Crystal & Space group & Case & Functional & Remark & Result \\
\hline
Hf$_{3}$Ta$_{5}$N$_{8}$ & Amm2 & - & MACE-MPA-0 (machine-learned potential) & - & lowest zone-center optical phonon frequency (negative if imaginary) 90.27 1/cm \\
La$_{2}$CrGa$_{6}$ & Fm$\bar{3}$m & - & r²SCAN & - & bulk elastic modulus 71 GPa \\
Zr$_{3}$WN$_{6}$ & Cmc2$_{1}$ & - & r²SCAN & - & lattice thermal conductivity κ$_{a}$ at 300 K from r2SCAN BTE calculations 7.06 W/(m·K); BTE-calculated b-direction phonon thermal conductivity κ$_{ph}$ at 300 K in r2SCAN 4.63 W/(m·K); c-axis lattice thermal conductivity at 300 K from the Boltzmann transport equation with r2SCAN 7.74 W/(m·K); r2SCAN BTE mean free path Λ$_{50}$ at 50% thermal conductivity accumulation at 300 K 45.2 nm; Tr(κ$_{L}$)/3 of the isotopically pure material at 300 K (BTE, r2SCAN functional) 6.52 W/(m·K); Γ$_{4ph}$/Γ$_{total}$ of heat-carrying phonons at 300 K (r2SCAN, BTE) 3.0 % \\
TlAu$_{2}$GaS$_{4}$ & I$\bar{4}$ & - & HSE06+D3 & - & theoretical bandgap energy 0.19 eV \\
MgInAlTe$_{4}$ & I$\bar{4}$ & vacant Al site (Va$_\text{Al}$) & r2SCAN+rVV10 with HSE06 band edges & - & number of singly occupied orbitals in the +3 charge state 0.00; number of singly occupied orbitals in the +2 charge state 1; number of singly occupied orbitals in the +1 charge state 0.00; number of singly occupied orbitals in the 0 charge state 1; number of singly occupied orbitals in the -2 charge state 1; number of singly occupied orbitals in the -3 charge state 0.00 \\
Sr$_{2}$IrCuN & P4/mmm & - & r²SCAN & - & Im ε$_{inter}$ at ħω = 0.5 eV 5.8; Im ε$_{inter}$ at ħω = 0.75 eV 2.6; Im ε$_{inter}$ at ħω = 1 eV 6.1; Im ε$_{inter}$ at ħω = 1.25 eV 16; Im ε$_{inter}$ at ħω = 1.5 eV 18; Im ε$_{inter}$ at ħω = 2 eV 12 \\
Cu$_{2}$ScTe$_{3}$ & P2$_{1}$/m & - & HSE & - & theoretical SOC-corrected band gap 0.00 eV \\
Ca$_{2}$LaSbO$_{6}$ & P2$_{1}$/c & (001) surface, 8.2 Å film & HSE & doubtful: the cells may differ in a second way, such as a distortion that only some of them made, so their differences needn't come from the stated change & surface ionisation energy 5.65 eV \\
LuCrF$_{6}$ & Fm$\bar{3}$m & - & r2SCAN+U & - & convex hull distance ΔE$_{hull}$ 35 meV/atom; mass per unit volume 4.32 g/cm^3 \\
Ca$_{2}$RhO$_{4}$ & Cmmm & - & r2SCAN with spin–orbit coupling & - & Rh orbital magnetic moment (spin quantization axis along b) 0.168 μB; Rh orbital moment for magnetization along the c axis 0.089 μB \\
Ba$_{5}$Sm$_{8}$Mn$_{4}$O$_{21}$ & I4/m & at 600 K & r2SCAN+U & - & 50% quantile of the κ$_{L}$-weighted phonon frequency distribution 41 1/cm; 90% quantile of the κ$_{L}$-weighted phonon frequency distribution 241 1/cm \\
Mg$_{4}$Pt$_{2}$InSi & P$\bar{6}$m2 & - & r²SCAN & - & mean Bader atomic volume of magnesium 6.5 Å³; mean Bader atomic volume of platinum 37.6 Å³; mean Bader atomic volume of indium 22.8 Å³; mean Bader atomic volume of silicon 22.5 Å³ \\